GdMgRuB6 [Pmma]
functional: DFT (r2SCAN)
volume of the conventional unit cell: 179.5 Å³
number of formula units Z: 2

Zr₃Ti₃Sn₂Si [P6̄2m, no. 189]
functional: DFT (r2SCAN)
volume of the conventional unit cell: 178.3 Å³
number of atoms in the cell: 9